First-principles data

Formula  Symmetry  Case  Method  Calculated energy gap [eV]  observed
CsAu3S2  P-3m1  -  HSE06@PBE  2.73  -
TiNF  Imma  -  HSE06  2.28  -
OF2  Pnma  -  HSE06  5.46  -
w-BN  P63mc  -  GW (G0W0@PBE)  6.73  BN (h-BN, P63/mmc): band gap 5.97 eV (approximate)
CrTaV2O6  R3  -  r2SCAN+U  1.14  -
AlBN2  P3m1  (10-10)-plane biaxial strain: -2.4%  HSE06  5.66  -
Ra2MgCl6  P21/c  -  r2SCAN+rVV10  5.89  -
ordered PbHf0.5Zr0.5O3  Amm2  pressurized to 12 GPa  HSE06@PBE  3.62  -
BiTeF  R-3m  -  HSE06  1.73  -
Ca2AsF  R-3m  pressurized to 10 GPa  HSE06  3.12  -
Ni3Si5Sb  P3m1  -  PBEsol  0.00  -
InP  -  ε_biax = +1.5% in the (111) plane, all other strains zero  GW (G0W0@PBEsol)  0.91  unstrained InP (F-43m): band gap 1.3 eV (300 K)
CaO  -  -  GW (G0W0@PBE)  5.94  band gap 7.09 eV (rock-salt)
Bi3O4F  P2/c  -  r2SCAN  2.73  -
Sc6Ir7Al16  Fm-3m  -  r2SCAN  0.00  -
Cs3Tl2In  I4/mmm  -  PBE  0.15  -
LiNiAl2  P6_3/mmc  -  r2SCAN  0.00  -
Y2O3  P-3m1  cell parameters taken from La2O3  HSE06@PBE  4.87  unstrained Y2O3 (Ia-3): band gap 5.5 eV
Cd2Ti3O8  C2/m  -  HSE06  4.12  -
LiPbOCl  C2/m  -  an optimally tuned hybrid with spin-orbit coupling  4.65  -
ZnWN2  P6_3mc  -  HSE06  0.33  -
vacancy-ordered double perovskite Cs2PbCl6  -  -  optB88-vdW  1.29  -
AlB3N4  P-4m2  -  PBE0@PBE  5.29  -
NaCl-type CaSe  -  -  HSE06  2.96  band gap 3.85 eV (NaCl type, single crystal, 2 K, indirect, X conduction band to Gamma valence band)